According to PET-OMat-S (machine-learned potential), tetragonal TiCo4Al3 (P4/mmm) has a lowest optical phonon at the zone centre (negative if imaginary) of 184.9 cm⁻¹.